Simulation summary

Sn2Zr (#70) | r2SCAN | unit cell volume 547.2 Å³ | number of formula units Z 8 | volume per atom 22.80 Å³
SbOCl (P4/nmm) | SCAN+rVV10 | unit cell volume (6 atoms) 105.4 Å³
Cu4MnSe4 (#121) | PBEsol | unit cell volume (Z = 2) 334.7 Å³ | volume per atom 18.59 Å³
strontium aluminum niobate (#123) | SevenNet-l3i5 (machine-learned potential) | unit cell volume (10 atoms) 125.0 Å³
Ca2ReRh3 (#166) | PBEsol | volume of the conventional unit cell (hexagonal axes, Z = 3) 317.3 Å³
La2PdCu (Amm2) | MS1 | cell volume V 200.9 Å³ | number of atoms in the cell 8
AlMnN2 (#122) | r2SCAN | cell volume V 174.6 Å³ | number of formula units Z 4
AgAuSc (#107) | TM | cell volume V (Z = 2) 108.5 Å³ | volume per atom 18.08 Å³
Ba3NiTa2O9 (P-3m1) | HSE06+D3 | unit cell volume 197.6 Å³ | number of formula units Z 1
HfSi2N4 (P21) | r2SCAN | unit cell volume 174.2 Å³ | number of formula units Z 2 | volume per atom 12.44 Å³
Cd3I10Sr2 (#164) | HSE06+D3 | cell volume V 561.1 Å³ | number of formula units Z 1 | volume per atom 37.41 Å³
RbNa2NbO4 (I-42m) | r2SCAN | unit cell volume 268.1 Å³ | number of formula units Z 2 | volume per atom 16.76 Å³
Al5N3P2 (#160) | r2SCAN | cell volume V (hexagonal axes) 419.1 Å³ | number of atoms in the cell 30 | volume per atom 13.97 Å³
CoFe4Mn (#156) | SevenNet-0 (machine-learned potential) | cell volume (Z = 1) 68.06 Å³
CaGeN2 (#122) | PBEsol | conventional cell volume (16 atoms) 208.3 Å³
Ga2In3N6Na3 (#174) | SevenNet-l3i5 (machine-learned potential) | unit cell volume (14 atoms) 210.0 Å³